Computed values

Calculations on SnWP2O8 in C2/m with r2SCAN+U yield a Curie Weiss temperature of -37 K. Calculations on MoMnSr2O6 in C2/c with r2SCAN+U yield an energy above hull of 0.0 meV/atom and a density of 5.47 g/cm³. Experimentally, MoMnSr2O6 ((NH4)3FeF6 type, Fm-3m) has a density of 5.516 g/cm³ (X-ray density). With r2SCAN+U, we obtain for monoclinic FePO4 a nearest neighbours (P–O) of 1.52 Å and a nearest neighbours (Fe–O) of 1.87 Å. With r2SCAN+rVV10, we obtain for Ag3Sc3TiTe8 in R-3m a states at the Fermi level per eV per atom of its element (Ag 4d) of 0.004, a states at the Fermi level per eV per atom of its element (Sc 3d) of 0.045, a states at the Fermi level per eV per atom of its element (Ti 3d) of 0.56, a states at the Fermi level per eV per atom of its element (Te 5s) of 0.00 and a states at the Fermi level per eV per atom of its element (Te 5p) of 0.016.